| Crystal | Space group | Method | Result | experimental value |
|---|---|---|---|---|
| calcite CaCO3 | R-3c | BEEF-vdW | c33 82.1 GPa; c44 31.0 GPa; c66 44.8 GPa | C33 85.3 GPa (calcite, single crystal), C44 34.2 GPa (calcite, single crystal, 298 K), C66 43.7 GPa (calcite, single crystal) |
| Ru2Co2NiAl5 | R-3m | DFT-PBEsol | c33 383.6 GPa; c44 116.4 GPa; polycrystalline Poisson's ratio ν (Hill average) 0.246; longitudinal sound speed in the polycrystalline material 7.193 km/s; transverse acoustic velocity vT in polycrystalline form 4.177 km/s; Debye temperature (elastic) 600.7 K | - |